DFT results

compound, space group, method, result
orthorhombic CsCuHfSe3, "Cmcm, No. 63", PBE, energy above competing phases -54 meV/atom
cubic ScMoRu2, "Fm-3m, No. 225", r2SCAN, energy above competing phases 107 meV/atom; states at Fermi level 0.70 per eV per atom
trigonal Lu2NCl2, "P-3m1, No. 164", rev-vdW-DF2, energy above competing phases -45 meV/atom; states at Fermi level 0.23 per eV per atom
Ni2Te, P-3m1, r2SCAN+rVV10, energy above competing phases 16 meV/atom; states at Fermi level 0.60 per eV per atom